First-principles data

When V_Ca migration in infinite-layer CaCuO2 (ion charge: 2, path: the easiest) is calculated with HSE06 on a learned potential's paths, the migration barrier is 1.42 eV. When Zr8Co2IrCu in C222 is calculated with DFT (r2SCAN), the log moment slope with log volume is 5.95. When Co2PdSn4 in R-3m (+0.75% biaxial strain parallel to (0001)) is calculated with HSE03, the volume is 18.8 Å³/atom. We ran DFT (r2SCAN) on ordered Mg0.5Zn0.5Se0.5Te0.5 in R3m (-0.8% biaxial strain parallel to (0001)) and found that its strain normal to the (0001) plane is 0.539 %. When Ta2ZnC in P63/mmc is calculated with DFT (r2SCAN), the resistivity times mean free path along worst axis is 30.3 ×10⁻¹⁶ Ω m². We ran hybrid DFT (HSE06) on Li6LaSb3 in R-3m and found that its theoretical least direct gap is 1.22 eV, its density is 4.38 g/cm³ and its energy above competing phases is 0 meV/atom. We ran r2SCAN+rVV10 on Fe3SnSe2 in P63/mmc and found that its lowest optical phonon at the zone centre (negative if imaginary) is -69.29 cm⁻¹. We ran hybrid DFT (HSE06) on Ca_i migration in zincblende boron arsenide (q=+2) (remark: this method missed its lab check) and found that its migration barrier (in all three dimensions) is 2.40 eV. We ran DFT (r2SCAN) on Mo2IrPt in Pmmm and found that its volume is 15.0 Å³/atom. When Ti2AlC(0001) on a Ta3N5(001) substrate is calculated with r2SCAN+rVV10 (remark: this method failed a lab check: work of separation), the work of separation is 4.93 J/m². We ran DFT (r2SCAN) on BaPt2In5 in Immm and found that its elastic constant (C11) is 106 GPa, its elastic constant (C12) is 55.3 GPa, its elastic constant (C13) is 33.2 GPa, its elastic constant (C22) is 129 GPa, its elastic constant (C23) is 55.7 GPa and its elastic constant (C33) is 101 GPa. When an isolated sheet of ordered Sn0.5Ge0.5S0.5Se1.5 in P21/m (2-layer slab) is calculated with HSE06+D3, the mean distance to the nearest neighbour is 2.526 Å, the height between the outermost atoms is 9.606 Å and the mean spacing of the layers is 6.342 Å. When MgAuGa2 in P63mc (spin-restricted) is calculated with DFT (r2SCAN), the density is 8.11 g/cm³, the cohesive energy is 2.88 eV/atom and the states at Fermi level is 0.301 per eV per atom. When MgHf2Au2 in P4/mbm is calculated with DFT (r2SCAN), the states at the Fermi level per eV per atom of its element (Hf 5d) is 0.91 and the states at the Fermi level per eV per atom of its element (Au 5d) is 0.091. When CaMg9Ni3 in C2/m is calculated with DFT (r2SCAN), the interband ε2 (3 eV) is 7.0 and the interband ε2 (5 eV) is 2.6. When Sr2LaTaO6 in P21/c is calculated with DFT (r2SCAN), the elastic constant (C11) is 203 GPa, the elastic constant (C12) is 115 GPa, the elastic constant (C13) is 85.5 GPa, the elastic constant (C22) is 221 GPa, the elastic constant (C23) is 80.6 GPa and the elastic constant (C33) is 224 GPa. We ran DFT (r2SCAN) on CaTiPt2Zn in I-4m2 and found that its states at Fermi level with spin-orbit coupling is 0.67 per eV per atom and its cohesive energy with spin-orbit coupling is 4.53 eV/atom. We ran DFT (r2SCAN) on Ba3Sc2O5Se in P4/mmm and found that its rms displacement along one axis at 0 K (Ba) is 0.037 Å, its rms displacement along one axis at 0 K (Sc) is 0.040 Å, its rms displacement along one axis at 0 K (O) is 0.062 Å and its rms displacement along one axis at 0 K (Se) is 0.048 Å. We ran hybrid DFT (HSE06) on a chemically disordered alloy of (La0.125Gd0.875)2O3 in Ia-3 and found that its theoretical band gap is 5.15 eV. We ran strained cells' levels (r2SCAN, without spin-orbit coupling) on chalcopyrite silver gallium telluride (temperature: 600, bands: hse06, carriers: electrons, doping: 19) and found that its electrons' deformation potential is 6.5 eV. We ran BLYP on Sr2ZnPAs in Cmc21 and found that its hole mass (harmonic mean over directions) is 0.288 m_e. We ran r2SCAN with HSE06 band edges on O vacancy in wolframite-type ScTaO4 in P2/c (site 4g at 0.28 0.39 0.06, in the growth that favours it most) (remark: further charges may be stable) and found that its formation energy with Fermi level in mid gap is 0.19 eV. When substitutional N on the O site in K2NiF4-type Sr2HfO4 (4c lattice site at (0, 0.5, 0) in reduced coordinates) is calculated with r2SCAN with HSE06 band edges (remark: further charges may be stable; The perfect crystal gains by a distortion that a defect or a carrier set off in another calculation, so it is probably unstable at 0 K, and these numbers are for the undistorted form), the zero phonon line (electron capture at charge 0) is 3.29 eV, the relaxation energy (electron capture at charge 0) is 1.68 eV, the mean phonon energy (electron capture at charge 0) is 43 meV, the emission peak if radiative (electron capture at charge 0) is 1.61 eV and the emission width at 300 K (electron capture at charge 0) is 0.77 eV. When P63/mmc PtSb(10-10) on P42/mnm SnO2(100) is calculated with r2SCAN+rVV10, the shortest distance across is 2.09 Å and the interface dipole is -1.43 eV.